DFT results

Task: estimate the PET-OMat-S (machine-learned potential) result for rhombohedral Al3Cu [R-3m].
Answer: unit cell volume (hexagonal axes, 12 atoms) 180.6 Å³

Q: What does r²SCAN give for orthorhombic BiTlRbCs [Imm2]?
A: The unit cell volume (Z = 2) is 363.2 Å³ and the volume per atom is 45.40 Å³.

Q: What does r²SCAN give for orthorhombic Cu3PtPd2 [Cmmm]?
A: The volume of the conventional unit cell (Z = 4) is 319.7 Å³ and the volume per atom is 13.32 Å³.

Q: What does r²SCAN give for monoclinic Cu2NbHf [Pm]?
A: The unit-cell volume is 1253 Å³ and the number of formula units Z is 20.

Task: estimate the r²SCAN result for tetragonal ZnPrSbO [P4/nmm] (remark: doubtful: the cell isn't fully relaxed).
Answer: unit cell volume (Z = 2) 168.5 Å³

Q: What does MACE-MPA-0 (machine-learned potential) give for tetragonal CoNiSi2 [P4/mmm]?
A: The unit cell volume is 43.08 Å³ and the number of atoms in the cell is 4.

Q: What does HSE give for tetragonal AgPd2Hf [P4/mmm]?
A: The conventional cell volume (Z = 1) is 67.52 Å³.

Q: What does GGA-PBEsol give for rhombohedral CdGaInO4 [R3m]?
A: The volume of the unit cell (hexagonal axes, 21 atoms) is 267.0 Å³.

Task: estimate the rVV10 result for TaCoSe5 [Cmcm].
Answer: volume of the conventional unit cell (28 atoms) 607.1 Å³

Q: What does r²SCAN give for orthorhombic Hf4Sb5Te3 [Pmm2]?
A: The cell volume is 302.9 Å³, the number of formula units Z is 1 and the volume per atom is 25.24 Å³.

Task: estimate the r²SCAN result for rhombohedral YNaO2 [R-3m].
Answer: unit cell volume (hexagonal axes, Z = 3) 164.9 Å³

Task: estimate the N12 result for tetragonal PdWTi2 [P4/mmm].
Answer: conventional cell volume (Z = 1) 61.90 Å³

Task: estimate the PET-MAD-S 1.6 (machine-learned potential) result for Sr2Mg2Au2Si3Ge [C2].
Answer: conventional cell volume 416.8 Å³, number of formula units Z 2 and volume per atom 20.84 Å³

Q: What does r2SCAN+rVV10 give for rhombohedral GeBi2I2 [R-3m]?
A: The volume of the conventional unit cell (hexagonal axes, 15 atoms) is 512.2 Å³.

Q: What does PET-OMAD-S (machine-learned potential) give for trigonal ordered In0.5Ga0.5P [P3m1]?
A: The unit cell volume (4 atoms) is 91.00 Å³ and the volume per atom is 22.75 Å³.

Q: What does r2SCAN+rVV10 give for PbHg2Te4 [I-4]?
A: The cell volume is 491.0 Å³ and the number of formula units Z is 2.

Task: estimate the GGA-PBEsol result for trigonal Al2In4P5As [P3m1].
Answer: cell volume (12 atoms) 289.1 Å³

Task: estimate the r2SCAN+rVV10 result for CsCl-type LiCl.
Answer: unit cell volume 34.40 Å³, number of formula units Z 1 and volume per atom 17.20 Å³

Q: What does PET-MAD-S 1.6 (machine-learned potential) give for hexagonal CaSrNCl [P63mc]?
A: The unit cell volume is 168.7 Å³ and the number of atoms in the cell is 8.

Q: What does HSE give for norbergite-type Fe3BO6?
A: The cell volume V (40 atoms) is 381.6 Å³ and the volume per atom is 9.540 Å³.

Q: What does LDA give for tetragonal InCu2Pt [P4/mmm]?
A: The volume of the conventional unit cell (4 atoms) is 56.15 Å³.

Task: estimate the MACE-MPA-0 (machine-learned potential) result for trigonal Pd2PtFe9 [P-3m1].
Answer: volume of the unit cell (12 atoms) 156.3 Å³

Task: estimate the GFN1-xTB (tight binding) result for monoclinic Sn3Ge7Si2 [Cm].
Answer: unit cell volume (24 atoms) 616.0 Å³

Task: estimate the OFR2 result for trigonal MoRbSeO6 [P312].
Answer: cell volume (9 atoms) 141.3 Å³